Formula & Space group & Theory & Remark & Result \\
\hline
Sc$_3$MnBC$_3$ & Cm, #8 & DFT-LDA & another spin order may be lower & net moment per formula unit 1.62 μB \\
CaV$_4$O$_9$ & P4/n, #85 & r2SCANh & - & total magnetic moment 0.00 μB per formula unit \\
Sn(BF$_4$)F & P-1, #2 & r²SCAN & - & total magnetic moment per formula unit 0.00 μB \\
TiFeCl$_6$ & R3, #146 & r2SCAN+rVV10 & another spin order may be lower & magnetic moment 4.0 μB per formula unit \\
cryolite-type Na$_3$TiF$_6$ & - & r2SCAN+U & - & magnetic moment per formula unit 1.0 μB \\
P$_2$O$_5$ (phosphorus pentoxide) & Fdd2, #43 & r²SCAN & - & total magnetic moment 0.00 μB/formula unit \\
Fe$_3$Sb & P6$_3$/mmc, #194 & r²SCAN & - & net magnetic moment 8.14 μB/formula unit \\
Ni$_3$Al (trinickel aluminide) & P-3m1, #164 & GGA-PBE & - & magnetic moment per formula unit 0.00 μB \\
ThTa9 & P4/nmm & r²SCAN & - & net moment 0.00 μB/formula unit \\
CrPaO5 & Pbcm & r²SCAN & - & magnetic moment 0.00 μB per formula unit \\
Magnéli phase V$_5$O$_9$ & P-1, #2 & GGA-PBEsol & - & net moment 7.0 μB/formula unit \\
Bi$_3$SBr$_7$ & P3m1, #156 & r2SCAN+D4 & - & net moment per formula unit 0.00 μB \\
2H-niobium diselenide & - & r2SCAN+rVV10 & - & magnetic moment 0.88 μB per formula unit \\
CsSbP$_2$S$_6$ & P3, #143 & r2SCAN+rVV10 & - & magnetic moment 0.00 μB per formula unit \\
Sc$_2$Zr$_2$Co$_2$In$_5$ & P2/m, #10 & r²SCAN & - & total magnetic moment 0.00 μB per formula unit \\
Sc$_2$TiGe & Cmcm, #63 & LDA+SOC & another spin order may be lower & total spin moment per formula unit 2.16 μB \\
SrIn2O4 & Pnma & HSE & - & net magnetic moment 0.00 μB per formula unit \\
Cu3BiO4 & P63/mmc & rev-vdW-DF2 & doubtful; another spin order may be lower & magnetic moment per formula unit 1.62 μB \\
Sc$_2$CoPt$_3$Ag$_2$ & Fmmm, #69 & r2SCAN+rVV10 & another spin order may be lower & total magnetic moment per formula unit 1.01 μB \\
Rh$_3$NiGa$_2$ & P4/mmm, #123 & GGA-PBEsol & - & magnetic moment 1.50 μB per formula unit \\
Na$_3$Li$_2$CoO$_4$ & Pmn2$_1$, #31 & PBE+U & - & magnetic moment 0.00 μB per formula unit \\
In$_4$Sb$_3$Se & I-42m, #121 & r2SCAN+rVV10 & - & net magnetic moment 0.00 μB/formula unit \\
Mg$_2$Co$_3$Ga & R-3m, #166 & HSE & - & net magnetic moment 5.87 μB per formula unit \\
YOs3P2 & P6/mmm & r²SCAN & - & net magnetic moment 0.00 μB/formula unit \\
Sc5TiGa6 & C2/m & r²SCAN & - & magnetic moment per formula unit 0.00 μB \\
Ge$_2$SbSeBr$_2$ & P-3m1, #164 & HSE06+D3 & - & magnetic moment 0.00 μB per formula unit \\
Na$_3$AgO$_2$ & Ibam, #72 & GGA-PBE & - & magnetic moment 0.00 μB per formula unit \\
AgCdAl$_7$ & P-3m1, #164 & GGA-PBEsol & - & net moment 0.00 μB/formula unit \\
HfRuCoSi & F-43m & HSEsol & another spin order may be lower & total magnetic moment 1.0 μB/formula unit \\
CaHgO$_2$ & P6$_3$/mmc, #194 & r²SCAN & - & magnetic moment per formula unit 0.00 μB \\
MgIrIn & Fddd, #70 & r2SCAN+rVV10 & - & net magnetisation per formula unit 0.00 μ_B \\
ZrNb3N4 & P-6m2 & r²SCAN & - & total spin moment 0.00 μB per formula unit \\